Calculated properties

crystal & symmetry & method & TCW [K] \\
\hline
tetragonal Li6MnS4 & P4_2/nmc & r²SCAN & -10 \\
monoclinic Mn2O6ScTa & P2_1/c & r²SCAN+U & -84 \\